Calculated properties

formula, symmetry, system, theory, remark, result
Fe₃N₂, R-3c, 120° spin configuration, HSE06 hybrid DFT, doubtful, calculated direct band gap 0.608 eV
MnRhIrGa, F-43m, -, r2SCAN meta-GGA, -, average Bader volume per Mn atom 9.5 Å3; average Bader volume per Rh atom 16.0 Å3; average Bader volume per Ir atom 18.9 Å3; average Bader volume per Ga atom 10.6 Å3
ordered InAs₀.₂Sb₀.₈, R-3m, "(11-20) surface plane, slab thickness = 4.2 Å", PET-OMAD-S (machine-learned potential), -, γ_surf 0.35 J/m²
Cs₂CrTiS₄, Fddd, -, r2SCAN+rVV10, -, electron effective mass along the a axis 1.3 m₀; electron effective mass along c 1.8 m₀; b-axis electron effective mass 3.1 m₀
Hf₄MoIn₃, P4/mmm, -, r2SCAN meta-GGA, -, bare Drude plasma energy 3.44 eV; minimum unscreened plasma energy over polarizations 1.44 eV; lowest-energy plasmon 13.96 eV; total solar absorptance of an opaque surface 44 %; daylight transmittance of a 10 nm film 20 %; hyperbolic spectral bandwidth Δ(ħω) 0.00 eV
TiSi₂(001) (Fddd)/trigonal HfS₂(0001) stack, -, -, r2SCAN+rVV10 with HSE06 band edges, this method failed a lab check: a barrier's change between two metals on one substrate, n-type barrier height 0.23 eV; p-type barrier height 1.62 eV
Sr₂CeZrO₆, P2₁/c, -, r2SCAN meta-GGA, -, mh* (5° from c*) 4.0 m₀; mh* along b 5.6 m₀; mh at 5° to [100] 5.6 m₀
ZrTa₅C₅, C2/m, -, r2SCAN meta-GGA, -, net spin moment 0.00 Bohr magnetons per atom